phonons alone in r2SCAN, at 300 K run on Zr3B4N in R-3m, #166, spin-orbit: if heavy finished: intrinsic (phonon-limited) resistivity ρ_e-ph at room temperature (r²SCAN plus SOC correction, if any) = 13.63 μΩ-cm, electron mean free path λ at room temperature (r2SCAN, with any SOC correction) = 12.5 nm